compound, symmetry, case, functional, remark, result
ScLiSTe, P3m1, -, mBEEF, doubtful: the cell isn't fully relaxed, CBM effective mass 1.36 mₑ
Rh4SbAs3, Pm, -, r2SCAN, -, elastic modulus c44 71.7 GPa; elastic modulus c55 70.5 GPa; elastic modulus c66 76.1 GPa; elastic modulus c15 6.6 GPa; elastic modulus c25 1.2 GPa; elastic modulus c35 -9.8 GPa
ErBi2O4Cl, P4/mmm, S on Cl's site, r2SCAN with HSE06 band edges, further charges may be stable; 4f levels left out, trap level E_t − E_v (0/−1) 1.06 eV; trap depth E_c − E_t (0/−1) 1.39 eV
C16H11ClO2, P-1, -, r2SCAN+rVV10, -, hole effective mass at 3° from [1−10] 1.7 mₑ; effective hole mass along a direction tilted 12° from the c axis 18 mₑ; hole effective mass at 23° from [110] 25 mₑ
Nb2P4O15, P21, -, r2SCAN shifted to the HSE06 gap, -, RI at 589 nm (almost normal to the bc plane) 1.68; n(589 nm) at 7° from c 1.73; refractive index along the b axis at 589 nm 1.74
scandium zirconium nitride Sc4ZrN5, Immm, -, r2SCAN, -, calculated density 4.93 g/cm3; energy above the convex hull of competing phases 4 meV/atom; cohesive energy 6.74 eV/atom; electronic DOS g(E_F) 0.14 per eV per atom
Be8TiGe7P16, P-4, -, r2SCANh, -, computed bandgap 1.43 eV
TiHf3C2Se2, P3m1, -, r2SCAN, -, formation energy -1.28 eV/atom
Sr2CuO5C, I-42m, -, r2SCAN+U, -, E_hull 28 meV/atom; calculated density 4.78 g/cm3
cesium lanthanum plutonium oxide Cs3La3PuO8, R-3m, -, r2SCAN, -, magnetic moment per atom 0.27 Bohr magnetons per atom
CdCl2-type cadmium dibromide, -, 300 K, r2SCAN+rVV10, -, median speed of the phonons responsible for heat conduction along the hardest heat-flow direction 1.1 km s⁻¹; median lifetime of heat-carrying phonons along the direction of lowest thermal conductivity 38 ps
potassium thallium indium bromide KTl2In3Br6, C2/m, -, r2SCAN+rVV10, -, nearest-neighbour In–Br distance 3.11 Å; nearest-neighbour K–Br distance 3.13 Å; nearest-neighbour Tl–Br distance 3.28 Å